Computed values

- Ni3Si (P63/mmc): r2SCAN energy above the ground-state hull 31 meV per atom, cohesion energy 5.06 eV/atom, D(E_F) 0.49 per eV per atom, band-structure Sommerfeld coefficient γ_band 4.60 mJ/(mol K²), calculated density 8.13 g/cc; vs lab value: Ni3Si (cubic, Pm-3m): density = 7.9 g/cm³
- tetragonal TiRuGa (I4mm, tetragonal): r2SCAN energy above the ground-state hull 75 meV per atom, cohesion energy 5.19 eV/atom, D(E_F) 0.33 per eV per atom, band-structure Sommerfeld coefficient γ_band 2.37 mJ/(mol K²), calculated density 8.31 g/cc
- Cm2CBr2 (P-3m1): r2SCAN+rVV10 energy above the ground-state hull 33 meV per atom, cohesion energy 5.12 eV/atom, D(E_F) 0.06 per eV per atom, band-structure Sommerfeld coefficient γ_band 0.18 ×10⁻⁴ k_B/K per atom, calculated density 8.87 g/cc, M_tot 14 μB per formula unit
- orthorhombic Ca₃Pd₃Tl₂Pb (Amm2, orthorhombic): r2SCAN energy above the ground-state hull 3 meV per atom, cohesion energy 3.48 eV/atom, D(E_F) 0.41 per eV per atom, band-structure Sommerfeld coefficient γ_band 8.73 mJ/(mol K²), calculated density 8.40 g/cc, heat of formation with spin-orbit effects included -0.655 eV/atom
- Ti2Rh5As (Pbam): r2SCAN energy above the ground-state hull 0.0 meV per atom, cohesion energy 5.74 eV/atom, D(E_F) 0.11 per eV per atom, band-structure Sommerfeld coefficient γ_band 2.00 mJ/(mol K²), calculated density 10.13 g/cc
- MgNi2Al9 (I41/amd): r2SCAN energy above the ground-state hull 81 meV per atom, cohesion energy 3.81 eV/atom, D(E_F) 0.25 per eV per atom, band-structure Sommerfeld coefficient γ_band 7.1 mJ/(mol K²), calculated density 3.41 g/cc
- monoclinic YCuGe₃ (P2/m, monoclinic): r2SCAN energy above the ground-state hull 74 meV per atom, cohesion energy 4.34 eV/atom, D(E_F) 0.19 per eV per atom, band-structure Sommerfeld coefficient γ_band 2.20 mJ/(mol K²), calculated density 6.56 g/cc
- tetragonal Sr₂Pt₃AuZn₄ (P4̄m2, tetragonal): r2SCAN energy above the ground-state hull 23 meV per atom, cohesion energy 3.70 eV/atom, D(E_F) 0.33 per eV per atom, band-structure Sommerfeld coefficient γ_band 7.9 mJ/(mol K²), calculated density 10.17 g/cc, heat of formation with spin-orbit effects included -0.675 eV/atom